Q: What does DFT-r2SCAN give for BaPd5As2 (space group I4/mmm)?
A: The volume of the conventional unit cell (Z = 2) is 299.4 Å³ and the volume per atom is 18.71 Å³.

Task: estimate the DFT-r2SCAN result for chalcopyrite BeSnAs$_2$.
Answer: volume of the conventional unit cell (16 atoms) 356.5 Å³

Q: What does DFT-HSE06 give for lithium thioindate (space group R-3m)?
A: The volume of the conventional unit cell (hexagonal axes, Z = 3) is 223.7 Å³ and the volume per atom is 18.64 Å³.

Task: estimate the DFT-r2SCAN result for LaInSiGe (space group P3m1).
Answer: volume of the conventional unit cell (8 atoms) 195.6 Å³

Task: estimate the PET-MAD-S 1.6 (machine-learned potential) result for YTlOSe (space group Pmm2) (remark: doubtful: it relaxed to a cell whose proportions differ from the given one's by over 8%).
Answer: volume of the conventional unit cell (4 atoms) 114.1 Å³ and volume per atom 28.53 Å³

Task: estimate the r²SCAN+rVV10 result for O1-nickel dioxide.
Answer: volume of the conventional unit cell (Z = 1) 28.72 Å³ and volume per atom 9.574 Å³

Q: What does DFT-r2SCAN give for Sc$_4$C$_2$SBr (space group P-6m2)?
A: The volume of the conventional unit cell (Z = 1) is 129.4 Å³.

Q: What does DFT-r2SCAN give for Ba$_2$ZnSe$_3$ (space group Pnma)?
A: The volume of the conventional unit cell (24 atoms) is 722.4 Å³ and the volume per atom is 30.10 Å³.

Task: estimate the DFT (LDA) result for GaAlNSb (space group R3m).
Answer: volume of the conventional unit cell (hexagonal axes, 12 atoms) 211.7 Å³ and volume per atom 17.64 Å³

Task: estimate the DFT-PBEsol result for Ir$_3$Co$_7$ (space group P3m1) (remark: doubtful: the run may have ended in a false, metastable or unconverged electronic or spin state).
Answer: volume of the conventional unit cell (10 atoms) 117.5 Å³

Q: What does DFT-r2SCAN give for BaPbHfZrO$_6$ (space group Cm)?
A: The volume of the conventional unit cell is 292.8 Å³ and the number of formula units Z is 2.

Q: What does DFT-r2SCAN give for Mo$_2$Os$_2$N (space group P6$_3$/mmc)?
A: The volume of the conventional unit cell is 127.4 Å³ and the number of formula units Z is 2.

Q: What does DFT-r2SCAN give for LiBeP (space group P4/nmm)?
A: The volume of the conventional unit cell (Z = 2) is 78.12 Å³.

Q: What does DFT (LDA) give for Ca$_2$RhO$_4$ (space group Cmce) (remark: doubtful)?
A: The volume of the conventional unit cell (28 atoms) is 331.3 Å³.

Task: estimate the r²SCAN+U result for LiFe2VO6 (space group R3).
Answer: volume of the conventional unit cell (hexagonal axes) 296.7 Å³ and number of atoms in the cell 30

Q: What does DFT-r2SCAN give for HfZrRhIr (space group F-43m)?
A: The volume of the conventional unit cell is 280.5 Å³ and the number of atoms in the cell is 16.